{"compound": "monoclinic NaGeI3", "space_group": "P21/m", "method": "r2SCAN+rVV10", "volume [Å³/atom]": 35.1}
{"compound": "trigonal Rb2KBi2Cl9", "space_group": "P321", "method": "r2SCAN+rVV10", "electron mass (in the ab plane) [m_e]": 1.0, "electron mass (along c) [m_e]": 0.76}